Tb4Fe3B6 [C2/m] by r2SCAN → bulk modulus 102 GPa
CaCoNi2Ga4 [R-3m] by r2SCAN → bulk modulus 90 GPa
BaCaBO$_3$F [P-6, hexagonal] by LDA → bulk modulus 93 GPa
PaSb2 [P4/nmm] by r²SCAN+rVV10 → bulk modulus 84 GPa